Simulation summary

Calculations on Sn$_7$SiO$_{16}$ (Immm) with r²SCAN yield a unit cell volume of 553.0 Å³ and a number of formula units Z of 2.

Calculations on AgAl2AsTe2 (I-4m2) with r²SCAN+rVV10 yield a unit cell volume of 330.8 Å³ and a number of formula units Z of 2.

Calculations on ScGaB (P-6m2) with r²SCAN yield a unit cell volume (Z = 2) of 90.36 Å³ and a volume per atom of 15.06 Å³.

Calculations on CaSnWO$_6$ (P312) with r²SCAN+D3(BJ)-ATM yield a unit cell volume (Z = 1) of 119.1 Å³.

Calculations on MnNi$_3$ (I4/mmm) with r²SCAN yield a unit cell volume of 179.2 Å³, a number of formula units Z of 4 and a volume per atom of 11.20 Å³.

Calculations on La5Cr5O14 (Pmc21) with r²SCAN+U yield a unit cell volume of 586.6 Å³ and a number of atoms in the cell of 48.

Calculations on cubic Sr2NiWO6 (Fm-3m) with PET-OMat-S (machine-learned potential) yield a unit cell volume (40 atoms) of 512.9 Å³.

Calculations on ordered Sn$_{0.1}$Ge$_{0.8}$Si$_{0.1}$ (Cm) with SevenNet-0 (machine-learned potential) yield a unit cell volume of 489.2 Å³, a number of atoms in the cell of 20 and a volume per atom of 24.46 Å³.

Calculations on CsCo$_2$NbO$_6$ (C2/m) with r²SCAN+rVV10 yield a unit cell volume (20 atoms) of 304.4 Å³.

Calculations on Li$_2$RhIn (F-43m) with vdW-DF-cx yield a unit cell volume of 250.0 Å³ and a number of formula units Z of 4.

Calculations on Be$_2$Zn$_4$TeSe$_5$ (Cm) with PBE0+SOC yield a unit cell volume (24 atoms) of 528.4 Å³ and a volume per atom of 22.02 Å³.

With r²SCAN+U, we obtain for Fe$_2$CrF$_6$ (P2) a unit cell volume of 224.1 Å³ and a number of atoms in the cell of 18.